Calculated properties

compound & symmetry & theory & result \\
\hline
Tl3Sc(BO3)2 & P-3m1, No. 164 & r2SCAN meta-GGA & hole effective mass in the ab plane 1.7 m0 \\
RbKS2 & P-62m & r2SCAN+rVV10 & hole effective mass in the ab plane 5.5 m0; m*h,∥c 1.6 m0 \\
Pr2Mn2O3Se2 & I4/mmm, No. 139 & r2SCAN meta-GGA & hole effective mass in the ab plane 1.1 m0; m*h,∥c 24 m0 \\
BaNiF4 & Cmc21, No. 36 & r2SCAN+U & m*h,∥c 3.7 m0 \\
C12H8Br2O4S2 & C2/c, No. 15 & r2SCAN+rVV10 & mh at 20° to the (100) plane normal 0.78 m0; hole effective mass along the b axis 2.5 m0; mh at 20° to [001] 7.5 m0 \\
LaO2 & P-1, No. 2 & r2SCAN meta-GGA & hole mass mh at 21 degrees from [1−10] 1.9 m0; mh at 11° to [001] 3.3 m0; hole mass mh at 23 degrees from [110] 6.6 m0 \\
Eu2ZnNiO6 & P21/c, No. 14 & r2SCAN+U & hole mass mh at 20 degrees from [101] 6.3 m0; hole effective mass along the b axis 11 m0; hole mass mh at 15 degrees from [10−1] 14 m0 \\
Tl3OI & P63/mmc & r2SCAN+rVV10 & hole effective mass in the ab plane 0.35 m0; m*h,∥c 0.69 m0 \\
Ba3AlAs3 & Cmce, No. 64 & r2SCAN+rVV10 & hole effective mass along the b axis 0.63 m0; m*h,∥c 1.0 m0; hole effective mass along the a axis 3.2 m0 \\
K2Cd(SeO3)2 & R-3m, No. 166 & r2SCAN meta-GGA & hole effective mass in the ab plane 6.5 m0; m*h,∥c 42 m0 \\
CaMgZn2H8 & P-3, No. 147 & r2SCAN meta-GGA & hole effective mass in the ab plane 1.1 m0; m*h,∥c 1.5 m0 \\
CsRb3Ag2Sb2 & Pm & r2SCAN+rVV10 & hole mass mh at 8 degrees from [101] 2.7 m0; hole effective mass along the b axis 3.5 m0; hole mass mh at 3 degrees from [10−1] 6.0 m0 \\